{"compound": "Mo4S3Se3Te2", "space_group": "P3m1, no. 156", "method": "PBE+D3(BJ)", "volume of the unit cell [Å³]": 236.4, "number of formula units Z": 1}
{"compound": "GaYSc2N4", "space_group": "C2/m, no. 12", "method": "r2SCAN+SOC", "volume of the conventional unit cell (16 atoms) [Å³]": 189.0, "volume per atom [Å³]": 11.82}
{"compound": "W2CuPt", "space_group": "P4/mmm", "method": "PET-MAD-S 1.6 (machine-learned potential)", "unit-cell volume (4 atoms) [Å³]": 58.44, "volume per atom [Å³]": 14.61}
{"compound": "Fe3Rh", "space_group": "Fm-3m", "method": "DFT-r2SCAN", "unit-cell volume (16 atoms) [Å³]": 201.4}
{"compound": "AgDyEuS3", "space_group": "C2/m, no. 12", "method": "DFT-r2SCAN", "unit cell volume [Å³]": 542.4, "number of formula units Z": 4}
{"compound": "ZrN", "space_group": "P6_3/mmc, no. 194", "method": "WC", "volume of the conventional unit cell [Å³]": 47.03, "number of atoms in the cell": 4, "volume per atom [Å³]": 11.76}
{"compound": "MnCoNi6", "space_group": "Pmm2", "method": "MEAM (force field)", "volume of the unit cell [Å³]": 89.37, "number of formula units Z": 1}
{"compound": "C8H12P4", "space_group": "P-1, no. 2", "method": "HSE06+D3", "volume of the unit cell [Å³]": 310.5, "number of formula units Z": 1, "volume per atom [Å³]": 12.94}
{"compound": "ZrVCSn", "space_group": "Pmm2, no. 25", "method": "DFT-PBE", "unit cell volume [Å³]": 76.01, "number of atoms in the cell": 4}
{"compound": "Zn2PdMg", "space_group": "I4/mmm, no. 139", "method": "DFT-r2SCAN", "volume of the unit cell [Å³]": 118.1, "number of formula units Z": 2}
{"compound": "Cs2Sn2S5", "space_group": "C2/c", "method": "r2SCAN+rVV10", "conventional cell volume (36 atoms) [Å³]": 1063}
{"compound": "scheelite-type TcAgO4", "space_group": "I4_1/a, no. 88", "method": "DFT-r2SCAN", "unit-cell volume [Å³]": 324.7, "number of atoms in the cell": 24}
{"compound": "Ru2PbBaO6", "space_group": "Imm2, no. 44", "method": "SevenNet-0 (machine-learned potential)", "volume of the conventional unit cell [Å³]": 262.8, "number of formula units Z": 2, "volume per atom [Å³]": 13.14}
{"compound": "Al3BC3", "space_group": "P6_3/mmc, no. 194", "method": "HSE06+D3", "cell volume (Z = 2) [Å³]": 155.1}
{"compound": "BiCu4In4Sb3", "space_group": "P-43m, no. 215", "method": "DFT-PBEsol", "unit-cell volume (12 atoms) [Å³]": 264.3}
{"compound": "Ni2Se3S", "space_group": "C2/m, no. 12", "method": "rVV10", "volume of the unit cell [Å³]": 439.4, "number of formula units Z": 4}